First-principles data

compound	space group	case	functional	remark	result
hexagonal InGaO₃	P6₃/mmc	+2.25% shear deformation between [112̄0] and [0001]	DFT (PBEsol)	-	E_strain 1.684 meV atom⁻¹; shearing stress 2.077 GPa
AlInGa2As3Sb	Amm2	+4.5% biaxial strain in the (001) plane, other dimensions held	DFT (PBEsol)	-	E_strain 38.85 meV atom⁻¹; mean in-plane stress σ∥ (positive = tensile) 4.904 GPa
N-niobia	-	(001) in-plane biaxial strain of +2%, no out-of-plane cell relaxation	CHGNet 0.3.0 (machine-learned potential)	-	E_strain 12.63 meV atom⁻¹; mean in-plane stress σ∥ (positive = tensile) 6.565 GPa
ordered CdS₀.₄Se₀.₆	R3m	+0.5% (0001) biaxial strain	Stillinger-Weber (force field)	-	E_strain 0.507 meV atom⁻¹; mean in-plane stress σ∥ (positive = tensile) 0.607 GPa
C3 Ti1 V1 W1	P3m1	+1% (101̄0) biaxial strain	PET-OMAD-S (machine-learned potential)	-	E_strain 2.841 meV atom⁻¹; mean in-plane stress σ∥ (positive = tensile) 4.809 GPa
B2 Ca1 O6 Si1	R3̄	(112̄0) in-plane biaxial strain of +2%, no out-of-plane cell relaxation	MACE-MPA-0 (machine-learned potential)	-	E_strain 7.725 meV atom⁻¹; mean in-plane stress σ∥ (positive = tensile) 6.096 GPa
Sb₂O₃ (diantimony trioxide)	P2₁/c	-1.2% (010) biaxial strain	PET-OMat-S+D3(BJ) (machine-learned potential)	-	E_strain 1.578 meV atom⁻¹; mean in-plane stress σ∥ (positive = tensile) -1.316 GPa
MoFe2Pt3	P4/mmm	-0.8% biaxial strain in the (001) plane	MACE-MPA-0 (machine-learned potential)	-	E_strain 2.340 meV atom⁻¹; mean in-plane stress σ∥ (positive = tensile) -3.295 GPa
Br1 Li1 O2	P4₂/ncm	+2.4% (001) biaxial strain	DFT-LDA	doubtful: it relaxed to a cell whose proportions differ from the given one's by over 8%	E_strain 3.078 meV atom⁻¹; mean in-plane stress σ∥ (positive = tensile) 1.623 GPa
WZ indium(III) phosphide	-	-2.4% (112̄0) biaxial strain	GFN1-xTB (tight binding)	-	E_strain 11.11 meV atom⁻¹; mean in-plane stress σ∥ (positive = tensile) -2.759 GPa
FeNi4Zn3	P4/mmm	+2% biaxial strain in the (001) plane	SevenNet-l3i5 (machine-learned potential)	-	E_strain 2.183 meV atom⁻¹; mean in-plane stress σ∥ (positive = tensile) 1.288 GPa
InSbSe3	Cmc21	-3% uniaxial strain along [100]	rVV10	-	E_strain 5.179 meV atom⁻¹; σ_uniaxial (tensile > 0) -2.031 GPa